SrPdIn3 [I4mm, no. 107] by r²SCAN => energy above the convex hull 27 meV atom⁻¹, cohesion energy 3.21 eV per atom, total DOS at the Fermi energy 0.43 per eV per atom, γ_band 5.00 mJ/(mol K²), density 6.95 g/cm³
La2Y2Pb2C [I4/mmm, no. 139] by r²SCAN => energy above the convex hull 0.0 meV atom⁻¹, cohesion energy 5.02 eV per atom, total DOS at the Fermi energy 0.06 per eV per atom, γ_band 0.98 mJ/(mol K²), density 7.23 g/cm³, ΔEf with SOC -0.844 eV per atom